When FeCoRh2 (P4/mmm) is calculated with r2SCAN + spin-orbit coupling, the orbital moments (spins along c, Co) is 0.070 μB and the orbital moments (spins along a, Co) is 0.075 μB.

We ran r2SCAN on Pd2AgSe (Cmcm) and found that its mean interband ε2 from 800 to 2500 nm is 35.

When Pb6SSe5 (C2/m) (-1% biaxial strain in the (100) plane) is calculated with HISS, the calculated smallest direct gap is 0.852 eV, the energy relative to the unstrained cell is 1.498 meV/atom and the mean in-plane stress, positive in tension is -0.846 GPa.

We ran r2SCAN on the (120) surface of BaNb2O6 (Pbam) and found that its surface energy is 0.79 J/m2.

When Sr2MgAg4Ge3 (P-4m2) is calculated with r2SCAN, the states at the Fermi level per eV per atom of its element (Sr 4d) is 0.56, the states at the Fermi level per eV per atom of its element (Ag 4d) is 0.088, the states at the Fermi level per eV per atom of its element (Ge 4s) is 0.031 and the states at the Fermi level per eV per atom of its element (Ge 4p) is 0.66.

We ran r2SCAN on Ba2InSn (P21/m) and found that its net moment is 0.00 μB/atom.

When Ba3GeO5 (P-43m) is calculated with HSE06, the calculated band gap is 3.88 eV.

We ran r2SCAN on Hf2Zr6Fe (P-62m) and found that its volume is 21.8 Å³/atom.

We ran r2SCAN on VCrNi2 (I-4m2) and found that its largest atomic moment is 2.63 μB, its magnetisation is 0.82 T, its size of the spin polarisation at Fermi level is 7 % and its lead of parallel spins over the best other order is 117 meV per magnetic atom.

When the (100) β-CuNb2O6 surface (top layer a half-occupied layer of Cu, then O, from the bulk band edges) is calculated with r2SCAN, the surface electron affinity is 5.45 eV.

We ran r2SCAN+rVV10 on Rb4Y3PuSe8 (R-3m) and found that its electrons per atom (filled shells, Rb 4p) is 6.0, its band centre from the valence band top (filled shells, Rb 4p) is -11.34 eV, its electrons per atom (filled shells, Y 4d) is 1.7, its electrons per atom (filled shells, Pu 6d) is 2.0, its electrons per atom (filled shells, Pu 5f) is 5.3 and its band centre from the valence band top (filled shells, Pu 5f) is -0.58 eV.

When Nb6MnFe (I4/mmm) is calculated with r2SCAN, the bulk modulus is 142 GPa.

We ran r2SCAN on La3Rh2Al4 (C2/m) and found that its states at the Fermi level is 0.67 per eV per atom.

When Mo2P3 (P-6m2) is calculated with r2SCAN, the shear modulus is 105 GPa and the Young's modulus is 263 GPa.

When Ta4InSnC2 (P-6m2) is calculated with PBEsol (remark: without LO-TO splitting), the top optical phonon is 678 cm-1.

We ran linear response in PBEsol on ordered Zr4.5Ti0.5In (Pmmm) and found that its electron-phonon coupling λ is 0.80.

We ran r2SCAN on Ti4CuGa3 (P4/mmm) and found that its bulk modulus is 129 GPa.

When Cr2O(PO4) (C2/c) is calculated with r2SCAN+U, the bulk modulus is 162 GPa.

We ran r2SCAN on Na2Li2PbO4 (C2/m) and found that its quadrupole coupling size (Li) is 0.106 MHz, its highest NQR line (Li) is 0.056 MHz, its field gradient Vzz (Pb) is -23.0 ×10²¹ V/m² and its field gradient's asymmetry (Pb) is 0.49.

When BaPtSeO6 (P312) is calculated with r2SCAN, the bulk over shear modulus is 2.51, the longitudinal sound speed is 5.15 km/s, the transverse sound speed is 2.63 km/s, the mean sound speed is 2.94 km/s, the Debye temperature is 360 K and the minimum lattice thermal conductivity is 0.98 W/(m K).

We ran r2SCAN on Ti6CuP2 (P-62m) and found that its field gradient Vzz (Cu) is 2.85 ×10²¹ V/m², its field gradient's asymmetry (Cu) is 0.00, its quadrupole coupling size (Cu) is 15.1 MHz, its highest NQR line (Cu) is 7.57 MHz, its field gradient Vzz (P) is 1.17 ×10²¹ V/m² and its field gradient's asymmetry (P) is 0.00.

We ran r2SCAN on Rh2CuB (Cmcm) and found that its resistivity rise at 300 K is 0.38 % per K, its resistivity at 77 K is 1.9 μΩ cm, its resistivity of 8nm wire along best of three axes at 300 K is 16 μΩ cm, its current weighted mean free path at 300 K is 8.0 nm, its Drude lifetime at 300 K is 17 fs and its electronic thermal conductivity by Wiedemann Franz at 300 K is 55 W/(m K).

As measured, unstrained CdSe (P63mc) has a band gap of 1.74 eV (300 K). When hexagonal CdSe (+1% uniaxial strain along [1-100]) is calculated with HSE06, the calculated band gap is 1.54 eV.

When GaVSe3 (P21/m) is calculated with r2SCAN+rVV10, the mean field temperature is 999 K, the Curie Weiss temperature is 976 K, the magnon bandwidth is 402 meV and the fastest magnon speed is 11 km/s.